Task: estimate the r²SCAN result for a (100) slab of IrBa3O5 (Immm) (slab: large).
Answer: adsorption energy of CH3 by r2SCAN -0.52 eV